According to HSE06, Ge migration by the interstitial mechanism in HfSiO4 (space group I41/amd) (zircon-type, charge +4) (remark: r2SCAN's barrier changed by +0.46 eV from the smaller supercell to the larger, so it may not be converged in the cell's size) has a migration barrier along [0 0 1] of 1.25 eV.

According to r2SCAN+rVV10 on a learned potential's paths, La vacancy (V$_{La}$) diffusion in Y$_{3}$LaSe$_{6}$ (space group P2$_{1}$/m) (ion charge: 3, path: the easiest) has a migration barrier of 1.52 eV.

At the RPA+ on r2SCAN's orbitals level, Hf diffusing interstitially in zinc selenide (charge state +2) (remark: this method missed its lab check) shows a barrier to long-range migration in 3D of 0.65 eV.

At the HSE06 on a learned potential's paths level, Ba vacancy (V$_{Ba}$) diffusion in Ba$_{3}$GeO (space group Pnma) (ion charge: 2, path: the easiest) shows a migration barrier of 0.37 eV.

At the r2SCAN level, diffusion of Ru-site Re via Ru vacancies in ruthenium shows an E$_{mig}$ for 3D diffusion of 2.40 eV, a highest solute-jump saddle-point energy E$_{sp}$ of 2.40 eV, an activation energy for diffusion of 5.27 eV, a vacancy formation energy of 2.89 eV and an E$_{bind}$ of the vacancy-impurity complex (attractive if > 0) of 0.02 eV.

At the HSE06 on a learned potential's paths level, O migration by the vacancy mechanism in TiSn7O16 (space group Immm) (charge: -2, path: the easiest) shows a migration barrier of 1.28 eV.

At the HSE06 level, Ru diffusing interstitially in indium phosphide (charge state +1, unpaired electrons: 3) (remark: The search reached its limit of time before it had tried every likely hop, so a lower path is likelier than usual) shows an E$_{mig}$ for 3D diffusion of 0.58 eV.

At the RPA+ on r2SCAN's orbitals level, Al diffusing interstitially in zinc telluride (charge state +3) (remark: In r2SCAN a form with the displaced host atom further from the guest, or the host further rearranged, lies up to 0.5 eV below the lowest compact form; this method missed its lab check) shows a barrier to long-range migration in 3D of 1.05 eV.